With r2SCAN+rVV10, we obtain for MgPbSeS (P1) a cell volume of 205.8 Å³ and a number of atoms in the cell of 8.
Calculations on ringwoodite (Mg2SiO4) with PET-OMAD-S (machine-learned potential) yield a cell volume (Z = 8) of 528.8 Å³.
With HSE, we obtain for PtGe2 (Fm-3m) a cell volume (Z = 4) of 216.4 Å³.
With GGA-PBE, we obtain for CsPbHfF7 (C2/c) a cell volume (40 atoms) of 713.6 Å³.
With r2SCAN+rVV10, we obtain for Ca4BiNSe (Cmcm) a cell volume (Z = 4) of 696.9 Å³.
With GGA-PBE, we obtain for In (I41/amd) a cell volume of 114.8 Å³ and a number of atoms in the cell of 4.
With GGA-PBEsol, we obtain for NbMnIrAl (F-43m) a cell volume (Z = 4) of 222.1 Å³.
With HISS, we obtain for Ta6Te (C2/c) a cell volume of 542.5 Å³ and a number of formula units Z of 4.